hcp Ru (P63/mmc), Ag substituting for Ru, 6.25% Ag
functional: vdW-DF-C09
density of states within about 0.4 eV of the Fermi level: 0.940 states/eV per atom